Computed values

According to r²SCAN, YAgGe2S6 (C2/c, No. 15) has a mean electron effective mass of 1.10 electron masses. According to mTASK, ScTeH (P-6m2, No. 187) has a mean electron effective mass of 0.41 electron masses. At the r²SCAN level, NaTlPtO4 (sodium thallium platinum oxide) (Imma, No. 74) shows a mean electron effective mass of 0.64 electron masses. According to GGA-PBEsol, La3LuO6 (Cm) has a mean electron effective mass of 1.45 electron masses.